crystal  symmetry  system  theory  remark  result
Gd5Pd2O12  C2/m  -  r2SCAN  -  states at the Fermi level per eV per atom of its element (Gd 5d) 0.045; states at the Fermi level per eV per atom of its element (Gd 4f) 0.097; states at the Fermi level per eV per atom of its element (Pd 4d) 0.89; states at the Fermi level per eV per atom of its element (O 2p) 0.51
C₁₃H₁₂S₂  P2₁2₁2  -  r2SCAN+rVV10  -  distance to the next valence band 0.00 eV
CH₄N₂S  P2₁/c  -  HISS  -  theoretical band gap 6.1 eV
BaB2S6  Cmce  at 600 K  r2SCAN  -  median free path (heat carriers) 3.3 nm; median speed (heat carriers) 1.8 km/s; median lifetime (heat carriers) 1.6 ps
Ni₂CoIn₂  P3m1  -  PET-OMat-S (machine-learned potential)  -  shear modulus (Hill average) 25.62 GPa; Young's modulus (Hill average) 71.18 GPa; elastic constant C11 137.5 GPa; elastic constant C12 107.0 GPa; elastic constant C13 69.51 GPa; elastic constant C33 199.7 GPa
Al₂O₃(011̄2) (R3̄c) deposited on NbN(100) (Fm3̄m)  -  -  r2SCAN+rVV10  an idealized interface; this method failed its lab check  inverse interface capacitance with relaxed ions -1.1 m²/F; added equivalent oxide thickness with relaxed ions -0.4 Å
tetragonal CHN  -  -  HSE06+D3  without LO-TO splitting  highest zone-center phonon 3206 cm⁻¹
YAlF₆  Fm3̄m  -  PBEsol  -  lowest optical phonon at the zone centre (negative if imaginary) 23.25 cm⁻¹; mean electronic relative permittivity 1.968; long-wavelength refractive index (mean over directions) 1.403; birefringence (extraordinary less ordinary index) 0.000